DFT results

| formula | symmetry | method | result |
|---|---|---|---|
| La8Mo8O35 | P-1 | r2SCAN+U | unit cell volume 703.3 Å³; number of atoms in the cell 51 |
| WSSe | R3m | optB88-vdW | unit cell volume (hexagonal axes, Z = 3) 178.6 Å³; volume per atom 19.84 Å³ |
| Ni2Pt2GeSi3 | Pm | DFT (PBE) | unit cell volume (16 atoms) 228.8 Å³; volume per atom 14.30 Å³ |
| K2CoSiO4 | Pca21 | r2SCAN+U | unit-cell volume (Z = 8) 926.1 Å³ |